{"formula": "InScO3", "sg": "Ia-3", "case": "statistically disordered mixed crystal", "xc": "HSE06", "calculated band gap [eV]": 4.25}
{"formula": "In17Ca2", "sg": "R-3m", "xc": "r²SCAN", "calculated band gap [eV]": 0.00}
{"formula": "C18H20Cl6N2Si2", "sg": "P-1", "xc": "HSE06", "calculated band gap [eV]": 4.12}
{"formula": "AgCs3O2", "sg": "Pnnm", "xc": "HSE06", "calculated band gap [eV]": 2.86}
{"formula": "RuPbO3", "sg": "P21/m", "case": "at 8 GPa", "xc": "HSE06+D3", "calculated band gap [eV]": 0.80}
{"formula": "TaRuFeAl", "sg": "F-43m", "xc": "PBEsol", "calculated band gap [eV]": 0.16}
{"formula": "Sn3AsTe2", "sg": "C2/c", "xc": "HSE06", "calculated band gap [eV]": 0.00}
{"formula": "BaCoSiO6", "sg": "P312", "case": "on the lattice of BaIrSiO6", "xc": "HSE12s", "remark": "doubtful: the run may have ended in a false, metastable or unconverged electronic or spin state", "calculated band gap [eV]": 0.00}